First-principles data

* Y4Ti3SnO14 (yttrium titanium tin oxide) (R-3m, rhombohedral): r2SCAN E_f -3.44 eV/atom
* Na3Si3N5 (Cm): HSE06 E_f -0.83 eV/atom
* Ni3CuC (nickel copper carbide) (Pm-3m, cubic): r2SCAN E_f 0.12 eV/atom
* TaNb2Si6 (tantalum niobium silicide) (I212121, orthorhombic), I212121 ordered phase, 67% dissimilar pairs: r²SCAN+rVV10 E_f -0.54 eV/atom
* intermetallic YMg4 (I4/m, tetragonal): r2SCAN E_f -0.01 eV/atom
* GeVMoO6 (Pc, monoclinic): r²SCAN+U E_f -2.13 eV/atom
* HfSi (Fm-3m): RPA@r²SCAN E_f -0.46 eV/atom; vs measured: HfSi (Pnma): formation enthalpy = -34 kcal/mol (298 K, listed as formation energy)
* intermetallic Sr2NiZn2 (C2/m, monoclinic): r2SCAN E_f -0.14 eV/atom
* YTi3 (Cmcm): mBEEF (remark: doubtful: it includes the strain energy of another functional's geometry) E_f 0.24 eV/atom
* Y5Si2 (yttrium silicide) (P21/m, monoclinic): r2SCAN E_f -0.43 eV/atom
* ordered Mg0.5Cd0.5Y (P4mm, tetragonal): AM05 E_f -0.14 eV/atom
* Nb4O5 (niobium oxide) (I4/m, tetragonal): r²SCAN0 E_f -2.09 eV/atom
* SrCaCu4Ge2 (strontium calcium copper germanide) (P-6m2, hexagonal): r2SCAN E_f -0.30 eV/atom
* Fr4Be3O5 (francium beryllium oxide) (C2/c, monoclinic): r2SCAN E_f -2.05 eV/atom
* WMo2N3 (tungsten molybdenum nitride) (Cm, monoclinic): r2SCAN E_f -0.49 eV/atom
* MgTiNi14 (P4/mmm): r2SCAN E_f -0.10 eV/atom
* Ho2Cr2C3 (holmium chromium carbide) (C2/m, monoclinic): r2SCAN E_f -0.38 eV/atom
* KCaP (potassium calcium phosphide) (P4/nmm, tetragonal): r²SCAN+rVV10 E_f -0.97 eV/atom
* intermetallic CaLiLuIn (F-43m, cubic): MS2 (remark: doubtful: it includes the strain energy of another functional's geometry) E_f -0.24 eV/atom
* NiB2O4 (I-42d): r²SCAN+U E_f -2.23 eV/atom
* Zr2SnSSe5 (P3m1): HSE06+D3(BJ) E_f -1.23 eV/atom
* Sb2O5 (antimony(V) oxide) (C2/c, monoclinic): r²SCANh E_f -1.41 eV/atom; vs measured: formation enthalpy = -232 kcal/mol (298 K)
* intermetallic Co2RuAl4 (R3m, rhombohedral): MACE-MPA-0 (machine-learned potential) E_f -0.15 eV/atom
* Tl3Cr2PaSe6 (thallium chromium protactinium selenide) (C2/m, monoclinic): r²SCAN+rVV10 E_f -0.88 eV/atom